First-principles data

We ran DFT-r2SCAN on Sc3 Se2 Te1 (Immm, no. 71) and found that its energy above the ground-state hull is 89 meV atom⁻¹, its cohesive energy (E_coh) is 4.83 eV atom⁻¹, its D(EF) is 0.64 per eV per atom, its Sommerfeld parameter γ from the bare DOS at EF is 9.06 mJ/(mol K²), its density is 5.26 g/cm3 and its heat of formation with spin-orbit effects included is -1.592 eV atom⁻¹.
When niobium platinum selenide (NbPt₂Se₃) (P2₁/m, no. 11) is calculated with r2SCAN+rVV10, the energy above the ground-state hull is 216 meV atom⁻¹, the cohesive energy (E_coh) is 5.03 eV atom⁻¹, the D(EF) is 0.39 per eV per atom, the Sommerfeld parameter γ from the bare DOS at EF is 5.52 mJ/(mol K²), the density is 9.25 g/cm3 and the heat of formation with spin-orbit effects included is -0.494 eV atom⁻¹.
When lanthanum cobalt telluride (La₁₂Co₆Te) (Im-3, no. 204) is calculated with DFT-r2SCAN, the energy above the ground-state hull is 82 meV atom⁻¹, the cohesive energy (E_coh) is 4.26 eV atom⁻¹, the D(EF) is 0.74 per eV per atom, the Sommerfeld parameter γ from the bare DOS at EF is 33.4 mJ/(mol K²), the density is 6.61 g/cm3 and the heat of formation with spin-orbit effects included is -0.168 eV atom⁻¹.
When intermetallic HfTaGa (Ima2, no. 46) is calculated with DFT-r2SCAN, the energy above the ground-state hull is 49 meV atom⁻¹, the cohesive energy (E_coh) is 6.12 eV atom⁻¹, the D(EF) is 0.35 per eV per atom, the Sommerfeld parameter γ from the bare DOS at EF is 2.46 mJ/(mol K²), the density is 13.21 g/cm3 and the heat of formation with spin-orbit effects included is -0.405 eV atom⁻¹.
When intermetallic Ca₂MgZn₃Ga₄ (P-4m2, no. 115) is calculated with DFT-r2SCAN, the energy above the ground-state hull is 49 meV atom⁻¹, the cohesive energy (E_coh) is 2.54 eV atom⁻¹, the D(EF) is 0.40 per eV per atom, the Sommerfeld parameter γ from the bare DOS at EF is 9.4 mJ/(mol K²) and the density is 4.91 g/cm3.
We ran DFT-r2SCAN on intermetallic Sc₃Rh₂IrSn₃ (P-62m, no. 189) and found that its energy above the ground-state hull is 32 meV atom⁻¹, its cohesive energy (E_coh) is 5.30 eV atom⁻¹, its D(EF) is 0.60 per eV per atom, its Sommerfeld parameter γ from the bare DOS at EF is 12.78 mJ/(mol K²), its density is 8.68 g/cm3 and its heat of formation with spin-orbit effects included is -0.864 eV atom⁻¹.
When TiPt8 (I4/mmm) is calculated with DFT-r2SCAN, the energy above the ground-state hull is 0.0 meV atom⁻¹, the cohesive energy (E_coh) is 6.06 eV atom⁻¹, the D(EF) is 0.97 per eV per atom, the Sommerfeld parameter γ from the bare DOS at EF is 20.61 mJ/(mol K²), the density is 19.59 g/cm3 and the heat of formation with spin-orbit effects included is -0.469 eV atom⁻¹.
When Zr4InC2P (P-6m2) is calculated with DFT-r2SCAN, the energy above the ground-state hull is 51 meV atom⁻¹, the cohesive energy (E_coh) is 6.50 eV atom⁻¹, the D(EF) is 0.38 per eV per atom, the Sommerfeld parameter γ from the bare DOS at EF is 7.20 mJ/(mol K²) and the density is 6.47 g/cm3.
We ran r2SCAN+U on Cu1 F1 Mn1 O3 (C2/m, no. 12) and found that its energy above the ground-state hull is 159 meV atom⁻¹, its D(EF) is 0.10 per eV per atom, its Sommerfeld parameter γ from the bare DOS at EF is 1.38 mJ/(mol K²) and its density is 5.38 g/cm3.
We ran DFT-r2SCAN on intermetallic LaScZn₃ (Cmcm, no. 63) and found that its energy above the ground-state hull is 63 meV atom⁻¹, its cohesive energy (E_coh) is 2.81 eV atom⁻¹, its D(EF) is 0.74 per eV per atom, its Sommerfeld parameter γ from the bare DOS at EF is 8.70 mJ/(mol K²) and its density is 5.98 g/cm3.
When intermetallic MnCu₇Al₄ (P-1, no. 2) is calculated with DFT-r2SCAN, the energy above the ground-state hull is 67 meV atom⁻¹, the cohesive energy (E_coh) is 3.91 eV atom⁻¹, the D(EF) is 0.29 per eV per atom, the Sommerfeld parameter γ from the bare DOS at EF is 8.2 mJ/(mol K²) and the density is 6.63 g/cm3.
When intermetallic Ta₃MnRu₂ (Cmmm, no. 65) is calculated with DFT-r2SCAN, the energy above the ground-state hull is 62 meV atom⁻¹, the cohesive energy (E_coh) is 6.89 eV atom⁻¹, the D(EF) is 0.74 per eV per atom, the Sommerfeld parameter γ from the bare DOS at EF is 10.44 mJ/(mol K²), the density is 14.53 g/cm3 and the heat of formation with spin-orbit effects included is -0.291 eV atom⁻¹.